Calculated properties

| crystal | symmetry | system | functional | remark | result |
|---|---|---|---|---|---|
| amorphous Ge30Te40Se30 | - | - | r2SCAN with HSE06's shift | a learned potential made the glass | n (λ = 1550 nm) 3.467 |
| SnZnMg<sub>2</sub> | Fm-3m, cubic | - | r2SCAN | - | DOS at the Fermi level (SOC included) 0.25 per eV per atom |
| Hf/3C-SiC(001) stack | - | - | r2SCAN | - | areal energy density of the interface 0.45 J/m2 |
| AlGaF<sub>6</sub> | R-3, rhombohedral | free holes | r2SCAN + spin-orbit coupling | The holes are so heavy that they may hop rather than move in bands, which the calculation assumes | (S²σ/τ)_max at T = 300 K 21 ×10¹⁰ W/(m K² s); (S²σ/τ)_max at T = 600 K 28 ×10¹⁰ W/(m K² s); (S²σ/τ)_max at T = 900 K 27 ×10¹⁰ W/(m K² s) |
| SeOF<sub>2</sub> | Pca2<sub>1</sub>, orthorhombic | - | HSE06+BSE | - | lowest direct exciton binding energy 2.081 eV; energy of the lowest optically active exciton 3.579 eV; BSE refractive index at 589 nm 1.751 |
| RhNa<sub>2</sub>CsCl<sub>6</sub> | R-3, rhombohedral | at 2 GPa | r2SCAN | - | minimum optical phonon frequency ω<sub>min</sub> at the Γ point (imaginary modes negative) 49.53 1/cm; mean high-frequency relative permittivity 2.838; n<sub>∞</sub> (orientational average) 1.685; birefringence (n<sub>e</sub> − n<sub>o</sub>) -0.065 |
| MoAl<sub>2</sub>O<sub>6</sub> | P4<sub>2</sub>/mnm, tetragonal | point defect H<sub>i</sub> | r2SCAN with HSE06 band edges | further charges may be stable | ZPL (h⁺ capture at q = 0) 1.75 eV; lattice reorganization energy λ (h⁺ capture, initial q = 0) 0.85 eV; mean phonon energy of the q → q + 1 hole-capture transition with q = 0 80 meV; lower-bound Huang-Rhys factor for capture of a hole by the defect with charge 0 10.7; classical activation barrier to radiationless hole capture at a centre of charge 0 0.24 eV; emission peak energy for radiative hole capture in charge state 0 0.90 eV |
| Sn<sub>2</sub>Fe<sub>10</sub>NiBa<sub>2</sub>O<sub>22</sub> | P-3m1, trigonal | - | r2SCAN+U | - | root-mean-square displacement of Ba along one axis at 0 K 0.038 angstrom; root-mean-square displacement of Ni along one axis at 0 K 0.038 angstrom; root-mean-square displacement of Fe along one axis at 0 K 0.038 angstrom; root-mean-square displacement of Sn along one axis at 0 K 0.030 angstrom; root-mean-square displacement of O along one axis at 0 K 0.055 angstrom |
| Nb<sub>2</sub>ErRb<sub>3</sub>O<sub>8</sub> | P-3m1, trigonal | - | HSE06 | 4f levels left out | theoretical band gap 6.0 eV |
| ZnCdMgS<sub>3</sub> | P3m1, trigonal | - | PBEsol | - | ΔE<sub>f</sub> -0.9 eV/atom |
| Au5Ag2 | C2/c | (001) surface, 3.7 Å film | rev-vdW-DF2 | - | N(E) within ~0.2 eV of E<sub>F</sub> 0.362 states/eV per atom |
| Li2Ni(PO4)F | Pnma | - | HSE06 | - | theoretical E<sub>g</sub>^dir 5.47 eV |
| 21R-SiC | - | point defect Li<sub>i</sub>, in the growth that favours it most | r2SCAN with HSE06 band edges | - | E<sub>form</sub> (E<sub>F</sub> at midgap) 1.25 eV |
| Ru<sub>3</sub>Ho<sub>2</sub>Ge<sub>5</sub> | Ibam, orthorhombic | - | r2SCAN | - | 400–700 nm absorption cross section per volume of a sphere in water in the small-particle limit 10 μm²/μm³; 700–1350 nm absorption cross section per volume of a sphere in water in the small-particle limit 4.9 μm²/μm³ |
| AgLuSSe | C2/m, monoclinic | - | TM | - | electron band mass 0.86 m_0 |
| ML WSi<sub>2</sub>N<sub>4</sub> on a Re(0001) electrode | - | - | r2SCAN+rVV10 | - | energy per unit area to separate the interface into unrelaxed slabs 0.500 J/m2; interfacial separation d<sub>int</sub> 3.18 angstrom; contact work function 5.04 eV; E<sub>vac</sub>(with sheet) − E<sub>vac</sub>(without sheet) -1.28 eV |
| Sn3As4 | C2/m | - | r2SCAN+rVV10 | - | 5s orbital population per Sn atom (occupied states) 1.5; DOS-weighted average of E − E<sub>F</sub> over occupied Sn 5s states -7.15 eV; 5p orbital population per Sn atom (occupied states) 2.2; 4s orbital population per As atom (occupied states) 1.7; DOS-weighted average of E − E<sub>F</sub> over occupied As 4s states -10.91 eV; 4p orbital population per As atom (occupied states) 3.5 |
| Li2TaNbO6 | R3 | F on O's site, site 9b at 0.05 0.34 0.78 | HSE06 | further charges may be stable | transition level ε(+1/0) measured from the VBM 4.44 eV; transition level ε(+1/0) measured down from the CBM 0.71 eV |
| bixbyite In2O3 | Ia-3 | vacancy of In next to interstitial H | HSE06 | the host may rearrange around v_In–H_i(+2); v_In(+2) can rearrange into a lower defect; the host may rearrange around v_In(+2) | pair binding energy (Fermi level at the host's own trapped hole's level, energy released on pairing) 0.58 eV |
| Sc<sub>4</sub>Ba<sub>3</sub>O<sub>9</sub> | R-3m, rhombohedral | - | an optimally tuned hybrid (PBE-based) | - | tuned short-range exact-exchange mixing parameter 24.5 %; mean-square spread of the Wannier orbital chosen for optimal tuning 1.77 Å² |
| ScVO<sub>8</sub>Se<sub>2</sub> | P2<sub>1</sub>/c, monoclinic | - | r2SCAN shifted to the HSE06 gap | - | RI at 589 nm (22° from the c axis) 1.91; refractive index along the b axis at 589 nm 2.00; index of refraction at 20° to the a-axis for a wavelength of 589 nm 2.02 |
| AgVS<sub>2</sub>O<sub>8</sub> | R-3, rhombohedral | - | r2SCAN+U | - | V atomic magnetic moment μ(V) 1.58 μB |
| H-phase Ti<sub>2</sub>AlN(0001) deposited on hexagonal MoS<sub>2</sub>(0001) | - | - | r2SCAN+rVV10 | this method failed a lab check: work of separation | ideal work of separation 2.05 J/m2 |
| IrFeKP<sub>2</sub> | I-4m2, tetragonal | - | r2SCAN | - | principal component of the electric field gradient at the potassium site -1.27 ×10²¹ V/m²; EFG asymmetry (K) 0.05; magnitude of e²qQ/h at the K site 1.85 MHz; highest zero-field quadrupole resonance frequency of the K nuclei 0.925 MHz |
| UBC | Cmcm, orthorhombic | neutral point defect B<sub>i</sub>, 24-atom cell, from the pure elements | PBEsol | - | energy of formation 1.4 eV |
| Ni<sub>5</sub>SiS<sub>2</sub> | I4/mmm, tetragonal | (001) face | r2SCAN | - | surface energy 0.1 J/m2 |
| SrCaRh2Zn | Imm2 | - | r2SCAN | - | ΔE<sub>f</sub> -0.4 eV/atom |
| SnPtMgCa | Cmc2<sub>1</sub>, orthorhombic | - | r2SCAN | - | shear elastic modulus 35.2 GPa; Young's modulus of elasticity 90.4 GPa; Poisson's coefficient ν 0.28; density ρ 7.08 g/cm^3; incompressibility K 68.4 GPa; universal elastic anisotropy (A<sub>U</sub>) 0.44 |
| TiCu4Al | Cmmm | - | r2SCAN | - | principal component of the electric field gradient at the titanium site -1.54 ×10²¹ V/m²; EFG asymmetry (Ti) 0.28; magnitude of e²qQ/h at the Ti site 9.17 MHz; highest zero-field quadrupole resonance frequency of the Ti nuclei 1.95 MHz; principal component of the electric field gradient at the aluminum site 0.89 ×10²¹ V/m²; EFG asymmetry (Al) 0.46 |
| Ta5Ni4P4 | I4/m | (110) surface, ending in Ni over Ta | r2SCAN | - | Δz of surface Ni (positive away from the slab center) -0.29 angstrom |
| Ir<sub>2</sub>SrO<sub>4</sub> | Pnma, orthorhombic | temperature: 300 | HSE06 | - | κ<sub>L</sub> along the highest-κ<sub>L</sub> direction (BTE, HSE06, 300 K) 57.76 W/(m·K); average isotopically pure lattice thermal conductivity at 300 K (BTE, HSE06) 30.03 W/(m·K); τ<sub>4ph</sub>⁻¹/τ<sub>tot</sub>⁻¹ for heat-carrying phonons at T = 300 K (HSE06, Boltzmann equation) 4.9 %; Λ at κ<sub>cum</sub>/κ<sub>L</sub> = 0.5 (HSE06 phonon BTE, 300 K) 69.9 nm; HSE06 lattice thermal conductivity in the a direction at 300 K from the phonon BTE 14.07 W/(m·K); κ<sub>L</sub> along b at 300 K (BTE, HSE06) 57.76 W/(m·K) |
| ErSi | Cmcm, orthorhombic | - | r2SCAN | - | B<sub>0</sub> 99 GPa |